Calculated properties

ordered Hg0.5Zn0.5S (space group I-42d) / r2SCAN+SOC (remark: The undoped crystal's own electrons and holes change the coefficient by 10 μV/K or more up to 10¹⁸ per cm³ at 900 K, and the second set's often at heavier doping and lower temperature too. Those values hang on the gap, and on giving electrons and holes the same relaxation time. r2SCAN usually makes a gap too narrow. HSE06 gives these bands a gap of 1.62 eV) / intrinsic conductivity per unit relaxation time (σ/τ) at T = 600 K: 0.00037 ×10¹⁸ per Ω m s / intrinsic conductivity per unit relaxation time (σ/τ) at T = 900 K: 0.016 ×10¹⁸ per Ω m s
Ag2CdSnTe3S (space group Cm) / r2SCAN+SOC (remark: The undoped crystal's own electrons and holes change the coefficient by 10 μV/K or more up to 10¹⁸ per cm³ at 300 K, up to 10¹⁹ at 600 K and up to 10²⁰ at 900 K, and the second set's often at heavier doping and lower temperature too. Those values, of which some even have their sign reversed, hang on the gap, and on giving electrons and holes the same relaxation time. r2SCAN usually makes a gap too narrow. HSE06 gives these bands a gap of 0.57 eV) / ratio of electrical conductivity to relaxation time along the highest-conductivity axis at room temperature without doping: 0.037 ×10¹⁸ per Ω m s / ratio of electrical conductivity to relaxation time along the highest-conductivity axis at 600 K without doping: 0.51 ×10¹⁸ per Ω m s / ratio of electrical conductivity to relaxation time along the highest-conductivity axis at 900 K without doping: 1.7 ×10¹⁸ per Ω m s / second-largest eigenvalue of the σ/τ tensor at zero doping and 300 K: 0.021 ×10¹⁸ per Ω m s / second-largest eigenvalue of the σ/τ tensor at zero doping and 600 K: 0.35 ×10¹⁸ per Ω m s / second-largest eigenvalue of the σ/τ tensor at zero doping and 900 K: 1.2 ×10¹⁸ per Ω m s
Ag2CdSiTeS3 (space group Cm) / HSE06+SOC / intrinsic conductivity per unit relaxation time (σ/τ) at T = 900 K: 0.00064 ×10¹⁸ per Ω m s
SrGe3S4 (space group Pm) / HSE06+SOC / intrinsic conductivity per unit relaxation time (σ/τ) at T = 600 K: 6.2e-05 ×10¹⁸ per Ω m s / intrinsic conductivity per unit relaxation time (σ/τ) at T = 900 K: 0.0049 ×10¹⁸ per Ω m s
AgIn3P2Se2 (space group P-4m2) / HSE06+SOC / intrinsic σ/τ along the a axis at 600 K: 0.00056 ×10¹⁸ per Ω m s / intrinsic σ/τ along the a axis at 900 K: 0.022 ×10¹⁸ per Ω m s / undoped electrical conductivity over relaxation time along the c axis at 600 K: 0.00047 ×10¹⁸ per Ω m s / undoped electrical conductivity over relaxation time along the c axis at 900 K: 0.018 ×10¹⁸ per Ω m s
CrB-type VB (space group Cmcm) / HSE06+SOC / intrinsic conductivity per unit relaxation time (σ/τ) at room temperature: 360 ×10¹⁸ per Ω m s / intrinsic conductivity per unit relaxation time (σ/τ) at T = 600 K: 350 ×10¹⁸ per Ω m s / intrinsic conductivity per unit relaxation time (σ/τ) at T = 900 K: 350 ×10¹⁸ per Ω m s
Ag2SnTe2S (space group Cmc21) / HSE06+SOC / intrinsic σ/τ along the a axis at room temperature: 6e-05 ×10¹⁸ per Ω m s / intrinsic σ/τ along the a axis at 600 K: 0.023 ×10¹⁸ per Ω m s / intrinsic σ/τ along the a axis at 900 K: 0.18 ×10¹⁸ per Ω m s / intrinsic σ/τ along b at room temperature: 9.5e-05 ×10¹⁸ per Ω m s / intrinsic σ/τ along b at 600 K: 0.035 ×10¹⁸ per Ω m s / intrinsic σ/τ along b at 900 K: 0.28 ×10¹⁸ per Ω m s
Cu2BeSnSe4 (space group I-4) / HSE06+SOC / intrinsic conductivity per unit relaxation time (σ/τ) at T = 600 K: 8e-05 ×10¹⁸ per Ω m s / intrinsic conductivity per unit relaxation time (σ/τ) at T = 900 K: 0.0062 ×10¹⁸ per Ω m s
PtSnS4 (space group P2/m) / r2SCAN+SOC (remark: The undoped crystal's own electrons and holes change the coefficient by 10 μV/K or more up to 10¹⁸ per cm³ at 900 K, and the second set's often at heavier doping and lower temperature too. Those values hang on the gap, and on giving electrons and holes the same relaxation time. r2SCAN usually makes a gap too narrow. HSE06 gives these bands a gap of 1.82 eV) / intrinsic conductivity per unit relaxation time (σ/τ) at T = 600 K: 5.5e-05 ×10¹⁸ per Ω m s / intrinsic conductivity per unit relaxation time (σ/τ) at T = 900 K: 0.0062 ×10¹⁸ per Ω m s
Cu2ZnSnSe3S (space group Cm) / r2SCAN+SOC (remark: The undoped crystal's own electrons and holes change the coefficient by 10 μV/K or more up to 10¹⁹ per cm³ at 300 K, up to 10²⁰ at 600 K and up to 10²⁰ at 900 K, and the second set's often at heavier doping and lower temperature too. Those values, of which some even have their sign reversed, hang on the gap, and on giving electrons and holes the same relaxation time. r2SCAN usually makes a gap too narrow. HSE06 gives these bands a gap of 0.68 eV) / smallest eigenvalue of the σ/τ tensor at zero doping and 300 K: 0.30 ×10¹⁸ per Ω m s / smallest eigenvalue of the σ/τ tensor at zero doping and 600 K: 1.2 ×10¹⁸ per Ω m s / smallest eigenvalue of the σ/τ tensor at zero doping and 900 K: 2.6 ×10¹⁸ per Ω m s
BaSn (space group Cmcm) / r2SCAN+SOC (remark: The undoped crystal's own electrons and holes change the coefficient by 10 μV/K or more up to 10²⁰ per cm³ at 300 K, up to 10²⁰ at 600 K and up to 10²¹ at 900 K, and the second set's often at heavier doping and lower temperature too. Those values, of which some even have their sign reversed, hang on the overlap, and on giving electrons and holes the same relaxation time. r2SCAN can close a real gap. HSE06 gives these bands no gap) / undoped electrical conductivity over relaxation time along the c axis at room temperature: 98 ×10¹⁸ per Ω m s / undoped electrical conductivity over relaxation time along the c axis at 600 K: 100 ×10¹⁸ per Ω m s / undoped electrical conductivity over relaxation time along the c axis at 900 K: 110 ×10¹⁸ per Ω m s
CZTS (space group I-4) / HSE06+SOC / intrinsic σ/τ along the a axis at 900 K: 0.0019 ×10¹⁸ per Ω m s / undoped electrical conductivity over relaxation time along the c axis at 900 K: 0.0018 ×10¹⁸ per Ω m s
CsGeTaS5 (space group P-1) / r2SCAN+SOC (remark: The undoped crystal's own electrons and holes change the coefficient by 10 μV/K or more up to 10¹⁸ per cm³ at 900 K, and the second set's often at heavier doping and lower temperature too. Those values hang on the gap, and on giving electrons and holes the same relaxation time. r2SCAN usually makes a gap too narrow. HSE06 gives these bands a gap of 1.70 eV) / intrinsic conductivity per unit relaxation time (σ/τ) at T = 600 K: 0.00010 ×10¹⁸ per Ω m s / intrinsic conductivity per unit relaxation time (σ/τ) at T = 900 K: 0.0090 ×10¹⁸ per Ω m s
Ba4VN4 (space group P-1) / HSE06+SOC / intrinsic conductivity per unit relaxation time (σ/τ) at room temperature: 0.0032 ×10¹⁸ per Ω m s / intrinsic conductivity per unit relaxation time (σ/τ) at T = 600 K: 0.27 ×10¹⁸ per Ω m s / intrinsic conductivity per unit relaxation time (σ/τ) at T = 900 K: 1.4 ×10¹⁸ per Ω m s
RuMo2Se4 (space group P-1) / r2SCAN+SOC (remark: The undoped crystal's own electrons and holes change the coefficient by 10 μV/K or more up to 10¹⁸ per cm³ at 600 K and up to 10¹⁹ at 900 K, and the second set's often at heavier doping and lower temperature too. Those values, of which some even have their sign reversed, hang on the gap, and on giving electrons and holes the same relaxation time. r2SCAN usually makes a gap too narrow. HSE06 gives these bands a gap of 0.85 eV) / intrinsic conductivity per unit relaxation time (σ/τ) at room temperature: 5.8e-05 ×10¹⁸ per Ω m s / intrinsic conductivity per unit relaxation time (σ/τ) at T = 600 K: 0.028 ×10¹⁸ per Ω m s / intrinsic conductivity per unit relaxation time (σ/τ) at T = 900 K: 0.29 ×10¹⁸ per Ω m s
CuZn2GaTe4 (space group I-42m) / HSE06+SOC / intrinsic σ/τ along the a axis at 900 K: 0.00051 ×10¹⁸ per Ω m s / undoped electrical conductivity over relaxation time along the c axis at 900 K: 0.00041 ×10¹⁸ per Ω m s